DFT results

AuAlS2 (space group R-3m); DFT-PBEsol; heat capacity at 300 K under constant pressure 87.40 J/(mol K); standard entropy at 298.15 K 119.20 J/(mol K); directionally averaged long-wavelength refractive index 2.843; birefringence (ne − no) 0.363
MgAgSb (space group F-43m); DFT-PBEsol; heat capacity at 300 K under constant pressure 74.31 J/(mol K); standard entropy at 298.15 K 118.11 J/(mol K)